DFT results

Ba2(CN2)Br2 (C2/m, monoclinic) by r2SCAN+rVV10 → energy separation ΔE to the next valence band 0.00 eV
Rb2UCl5F (Cm, monoclinic) by r2SCAN+U → calculated minimum direct band gap 2.07 eV, calculated fundamental gap including spin–orbit effects 1.70 eV
Cs3Sc2NpTe6 (C2/m) by r2SCAN+rVV10 → magnetic moment 0.00 μB per atom
Hf3TeSe8 (R-3m, rhombohedral) by LDA → calculated E_gap 0.80 eV
Hf3MoC4 (R-3m), (01-18) surface, ending in Hf3MoC4 over Hf3MoC4 by r2SCAN → mean in-plane tensile surface stress 3.5 N/m
PaPuGe2O8 (I-4m2) by r2SCAN shifted to the HSE06 gap → long-wavelength index of refraction 2.14, ε∞ 4.59, index of refraction at 589 nm 2.39, long-wavelength refractive-index anisotropy 0.039, birefringence at 589 nm 0.139, photon energy at which the direct absorption coefficient reaches 1 μm⁻¹ 1.91 eV
Fr3Ni2F7 (I4/mmm, tetragonal) by r2SCAN+U → magnitude of the Ni spin magnetic moment with spin-orbit coupling 1.73 Bohr magnetons
arsenolite (tetraarsenic hexoxide) by HSE06 → calculated E_gap 5.40 eV; vs experiment: band gap 4.0 eV (senarmontite type)
Cs2Pt (P63/mmc) by r2SCAN shifted to the HSE06 gap → calculated absorption threshold measured from the band-gap energy 0.02 eV, photon energy at which the direct absorption coefficient reaches 10 μm⁻¹ 2.62 eV, 589 nm absorption coefficient due to k-conserving transitions 0.00 per μm, η_max of an ideal 0.5 μm thick solar cell (direct transitions only) 10.8 %
pyrochlore lanthanum stannate by HSEsol → calculated E_gap 4.37 eV; vs experiment: optical gap 3.93 eV (cubic, hydrothermal powder, 13 nm crystallites, from absorption edge, UV-vis diffuse reflectance)
SrAg2Te2 (Pnma, orthorhombic) by r2SCAN+rVV10 → average Bader charge of Ag 0.07 e, average Bader charge of Sr 1.51 e, average Bader charge of Te -0.82 e
KUO2(NO3)3 (C2/c, monoclinic) by r2SCAN shifted to the HSE06 gap → long-wavelength index of refraction 1.66, ε∞ 2.77, index of refraction at 589 nm 1.69, long-wavelength refractive-index anisotropy 0.162, birefringence at 589 nm 0.181, Abbe number Vd 36
Lu3AlO6 (R-3, rhombohedral) by r2SCAN → formation enthalpy -3.69 eV/atom
C13H17N3O (Cc) by HSE06 → calculated E_gap 5.77 eV
Zr2Ru5GaSi2 (P4/mbm, tetragonal) by r2SCAN → absolute value of the nuclear quadrupole coupling constant of gallium 15.4 MHz, frequency of the uppermost Ga NQR line 7.72 MHz, EFG tensor eigenvalue Vzz for Si 0.74 ×10²¹ V/m², Si-site field-gradient asymmetry parameter 0.15
Rb3TlIn2O6 (C2/m) by r2SCAN → Rb 4p orbital occupancy per atom 5.9, normalized first moment of the occupied Rb 4p projected density of states about the VBM -9.99 eV, Tl 6s orbital occupancy per atom 0.8, normalized first moment of the occupied Tl 6s projected density of states about the VBM -4.76 eV, Tl 6p orbital occupancy per atom 0.8, normalized first moment of the occupied Tl 6p projected density of states about the VBM -2.18 eV